LaNi4ZnGa2 (R-3m) by r2SCAN -> convex hull distance ΔE_hull 59 meV/atom, crystal binding energy relative to isolated atoms 4.10 eV atom⁻¹, density of states at the Fermi energy 0.52 per eV per atom, bare electronic specific heat coefficient γ 9.76 mJ/(mol K²), calculated density 8.05 g cm⁻³